First-principles data

[DFT-r2SCAN] Cr2Se6Tl2V (space group C2/m, no. 12): Cr magnetic moment = 2.91 Bohr magnetons, V magnetic moment = 1.68 Bohr magnetons
[DFT-r2SCAN] AuCa6Zn5 (space group Cmmm, no. 65): DOS at EF with SOC = 0.61 per eV per atom
[DFT-r2SCAN] LaP2Pd5 (space group Immm, no. 71): calculated Eg = 0.00 eV
[DFT-HSE06] CrS4TiV (space group Cm, no. 8): calculated smallest direct gap = 1.55 eV
[DFT-r2SCAN] AmO4Sr2 (space group Pbam, no. 55): density of states effective mass for electrons = 6.7 m_e, CB effective density of states at 300 K = 4.3e+20 per cm³, spacing of the two lowest conduction bands in the spin channel of the CBM = 0.00 eV, mh = 5.7 m_e, hole density-of-states effective mass = 9.2 m_e, valence band effective density of states Nv at 300 K = 7e+20 per cm³
[DFT-r2SCAN] AsKZn (space group P-6m2, no. 187) (remark: signs depend on the cell's orientation): nonlinear optical coefficient d22 = 108 pm/V
[DFT-r2SCAN] AsPdSr (space group I4_1md, no. 109): bulk modulus = 74 GPa
[DFT-r2SCAN] In2PdSr8 (space group C2/m, no. 12): net magnetic moment μ = 0.06 Bohr magnetons per atom
[r2SCAN+rVV10 with HSE06 band edges] P63/mmc MoSe2(0001) on I-42m Ag2ZnSnS4(001): valence-band offset (MoSe2 minus Ag2ZnSnS4) = -0.10 eV, conduction-band offset (MoSe2 minus Ag2ZnSnS4) = -0.02 eV
[r2SCAN+rVV10] Fr2Se3V (space group Cmcm, no. 63): calculated smallest direct gap = 0.96 eV, calculated band gap including spin-orbit coupling = 0.90 eV
[r2SCAN+U] K2FePu3O12 (space group C2/m): convex hull distance ΔE_hull = 83 meV per atom, density = 6.23 g/cm³
[DFT-r2SCAN] Pd4Sr3Zn4 (space group Immm, no. 71): real part of the relative permittivity at 633 nm = -7.8, imaginary part of the dielectric constant at a wavelength of 633 nm = 14
[DFT-r2SCAN] SrPd2F11 (space group I4/mcm): B/G = 2.25, longitudinal sound velocity = 4.44 km/s, shear wave velocity = 2.35 km/s, average speed of sound = 2.62 km/s, Debye temp. = 316 K, minimum lattice thermal conductivity κ_min = 0.83 W/(m·K)
[PET-OMat-S (machine-learned potential)] Cr5W4 (space group P-3m1, no. 164): average volume per atom = 13.7 Å³/atom
[SevenNet-l3i5 (machine-learned potential)] Br2CdO2PbSr (space group Cm, no. 8): wavenumber of the lowest-lying optical phonon at the Brillouin zone centre (negative if imaginary) = 45.79 1/cm
[DFT-HSE06] C22H30N2O12 (space group P-1, no. 2): calculated smallest direct gap = 3.86 eV, calculated band gap including spin-orbit coupling = 3.86 eV